DFT results

r2SCAN predicts that orthorhombic Ca$_2$LaSi$_4$ [Immm] has a bare conduction-electron plasma energy E$_p$ of 3.45 eV, a lowest principal unscreened plasma frequency of 2.71 eV, a lowest-energy plasmon of 13.61 eV, a solar absorptance of an opaque sample of 52 %, a T$_{vis}$ of a 10 nm film of 44 % and a hyperbolic bandwidth of 0.00 eV.
r²SCAN+U gives NiSeO2 [Pm] an elastic stiffness constant C$_{44}$ of 17.7 GPa, an elastic stiffness constant C$_{55}$ of 28.8 GPa, an elastic stiffness constant C$_{66}$ of 25.6 GPa, an elastic stiffness constant C$_{15}$ of 15.1 GPa, an elastic stiffness constant C$_{25}$ of 8.2 GPa and an elastic stiffness constant C$_{35}$ of 13.8 GPa.
r2SCAN gives rhombohedral Ni$_3$AgAu$_2$In$_6$ [R$\bar{3}$] (biaxial ε$_∥$ = +1.5%, (0001) plane) a V/N of 20 Å^3/atom.
r2SCAN gives Ni8ZnSi2 [Immm] a density ρ of 8.13 g cm⁻³, an energy above the lowest-energy combination of other phases of 48 meV per atom, an E$_{coh}$ of 4.68 eV/atom and a density of states at the Fermi level of 0.55 per eV per atom.